First-principles data

RbY(TeO₃)₂ [Pnma, No. 62] was studied in r2SCAN, where its shear modulus G equals 21 GPa and its Young's modulus equals 50 GPa. Within r²SCAN+rVV10 with HSE06 band edges, I4/mmm NbPd3(001) on C2/m Gd3BiO3(100) (remark: this method failed a lab check: a barrier's change between two metals on one substrate; 4f levels left out) is found to have an n-SBH of 0.867 eV and a p-SBH of -0.246 eV. CuPt-ordered Ga₀.₅Al₀.₅As (-1.5% biaxial strain in the (0001) plane) was studied in SevenNet-0 (machine-learned potential), where its volume equals 23 A^3/atom. Within r2SCAN, CsNa2NpF6 [R3] is found to have a ΔHf of -3.4 eV per atom. Cu₂Al₅ [C2/c, No. 15] was studied in r2SCAN, where its interband part of Im ε(ω) at a photon energy of 3 eV equals 15 and its interband part of Im ε(ω) at a photon energy of 5 eV equals 3.5. Within SG4, WRh [P4/mmm] is found to have an in-plane ρ0 × λ (⊥ c) of 7.429 10⁻¹⁶ Ω m² and a ρλ along the c-axis of 8.595 10⁻¹⁶ Ω m². LiCrP2O7 [P21] (at 300 K) was studied in r²SCAN+U, where its 50% quantile of the κL-weighted phonon frequency distribution for a 100 nm grain size equals 79 1/cm and its 90% quantile of the κL-weighted phonon frequency distribution for a 100 nm grain size equals 210 1/cm. Within SOGGA, Zr₂TiAu [P4/mmm, No. 123] is found to have a ΔHf of -0.3 eV per atom. Within HSE06, SnTe₂ [P2₁/m, No. 11] is found to have a computed E_gap of 0.0 eV. HgB₂C₈N₈ [P-3m1, No. 164] (-3% biaxial strain in the (0001) plane) was studied in PET-MAD-S 1.6+D3(BJ) (machine-learned potential), where its lowest zone-centre optic mode frequency (negative when imaginary) equals 23.55 1/cm. a Mo₃Ge(110) (Pm-3n)/TiPtGe(110) (F-43m) stack was studied in r²SCAN+rVV10, where its shortest interfacial contact distance equals 2.55 Å and its interface dipole barrier equals -0.30 eV. Within r2SCAN, Fe₃Co(010) [Cmcm, No. 63] (Fe₃Co-terminated, with Fe₃Co beneath) is found to have a WF of 4.9 eV. Within rev-vdW-DF2, Nb₂Mo₂S₃Se₅ [Cm, No. 8] is found to have a D(E) averaged from about 0.4 eV below to about 0.4 eV above EF of 0.371 states/eV per atom. Within r²SCAN+rVV10, As₀.₃Te₀.₂₅Se₀.₄₅ glass (remark: a learned potential made the glass) is found to have a harmonic heat capacity at 100 K of 0.206 J/(g K), a harmonic heat capacity at 150 K of 0.239 J/(g K), a harmonic heat capacity at 200 K of 0.254 J/(g K), a harmonic heat capacity at 250 K of 0.262 J/(g K), a harmonic heat capacity at 300 K of 0.266 J/(g K) and a harmonic heat capacity at 400 K of 0.271 J/(g K). ilmenite CdTiO3 [R-3] was studied in r²SCAN with spin–orbit coupling, where its magnitude of the valence-band spin splitting equals 0.00 meV, its valence-band spin-splitting coefficient α equals 0.00 eV Å, its CB spin splitting equals 0.00 meV and its conduction-band spin-splitting coefficient α equals 0.00 eV Å. SnBiSb [P3m1, No. 156] was studied in r²SCAN+rVV10, where its computed Eg^SOC equals 0.00 eV. olivine-type CaMgGeO₄ was studied in r²SCAN+U, where its magnetic moment equals 0.0 μB per atom. Sc₄AsPSe₂ [P2/m, No. 10] was studied in r2SCAN, where its plasma frequency equals 4.23 eV, its Fermi-surface rms average of vF equals 5.74 ×10⁵ m/s, its product of resistivity and mean free path equals 16.4 ×10⁻¹⁶ Ω m², its plasma frequency along the direction where it is lowest equals 3.55 eV, its plasma frequency along the direction where it is highest equals 4.58 eV and its resistivity scaling figure of merit ρλ for the best axis equals 14.2 ×10⁻¹⁶ Ω m². A chlorine self-interstitial in matlockite-type SrClF [P4/nmm, No. 129] was studied in r²SCAN with HSE06 band edges (remark: further charges may be stable), where its E(1+/1−) - E_VBM equals 2.56 eV and its E_CBM - E(1+/1−) equals 4.81 eV. Mg on Ga's site in AgCuGa2Te2Se2 [C2] (site 2b at 0 0.27 0.5) was studied in HSE06, where its E(0/1−) - E_VBM equals 0.04 eV and its E_CBM - E(0/1−) equals 1.15 eV. Within r2SCAN, Pd₂Te₃ [R-3, No. 148] is found to have an incompressibility of 58 GPa. Within r²SCAN+rVV10, P213 CoSi(100) on Pm-3m CsPbBr3(100) is found to have a shortest interfacial contact distance of 2.51 Å and an interface dipole barrier of 0.55 eV. Within r2SCAN, Sn in place of Ge at the interface of NiGe(101) on Ge(111) (1.79×10¹⁴ per cm²) (remark: an idealized interface; this method failed its lab check) is found to have an interfacial segregation energy (Ge bulk reference) of -0.53 eV, a ΔE_seg (NiGe bulk → interface) of -0.54 eV, a solute partitioning energy from germanium into NiGe of 0.01 eV and an n-SBH shift relative to the undoped interface of -0.01 eV. Cs₂YNpSe₄ [P2/m, No. 10] was studied in r²SCAN+rVV10, where its energy offset ΔE to the next same-spin valence band equals 0.16 eV. Within PET-MAD-S 1.6 (machine-learned potential), PtPd₂Li [P4/mmm, No. 123] is found to have a ΔHf of -0.3 eV per atom. Ba₇Nb₆O₂₁ [R-3m, No. 166] was studied in r2SCAN, where its Ba 5p electron count per atom (filled states) equals 5.9, its EF-referenced center of mass of the occupied Ba 5p partial DOS equals -13.33 eV, its Nb 4d electron count per atom (filled states) equals 2.7, its EF-referenced center of mass of the occupied Nb 4d partial DOS equals -5.96 eV, its O 2p electron count per atom (filled states) equals 5.0 and its EF-referenced center of mass of the occupied O 2p partial DOS equals -4.96 eV. Within the study of adsorption in BEEF-vdW (on RPBE's structures), Co₁₀AlB₃(111) [Fm-3m, No. 225] is found to have a BEEF-vdW ensemble uncertainty in the O adsorption energy of 0.18 eV. Interstitial H in ZnGaAlO4 [Imma] was studied in HSE06, where its E(1+/1−) - E_VBM equals 4.38 eV and its E_CBM - E(1+/1−) equals 0.72 eV. C₈H₁₂ [C2/c, No. 15] was studied in LDA (remark: doubtful), where its CBM effective mass equals 2.84 mₑ. Sr₂RuAuN [P4/mmm, No. 123] was studied in r2SCAN, where its interband part of Im ε(ω) at a photon energy of 3 eV equals 6.2 and its interband part of Im ε(ω) at a photon energy of 5 eV equals 4.1. Si0.8125Ge0.1875/Si0.5Ge0.5 on Si0.5Ge0.5(001) was studied in HSE06 with spin–orbit coupling, where its CBM of Si₀.₅Ge₀.₅ relative to Si₀.₈₁₂₅Ge₀.₁₈₇₅ equals 0.295 eV, its VBM of Si₀.₈₁₂₅Ge₀.₁₈₇₅ relative to Si₀.₅Ge₀.₅ equals -0.176 eV, its computed band gap of Si₀.₈₁₂₅Ge₀.₁₈₇₅ equals 0.849 eV and its computed band gap of Si₀.₅Ge₀.₅ equals 0.968 eV. Within r2SCAN, Sc₄SiAsSe₂ [P2/m, No. 10] is found to have an As 4p electron count per atom (filled states) of 4.1, an EF-referenced center of mass of the occupied As 4p partial DOS of -3.29 eV, a Se 4p electron count per atom (filled states) of 4.8 and an EF-referenced center of mass of the occupied Se 4p partial DOS of -4.63 eV.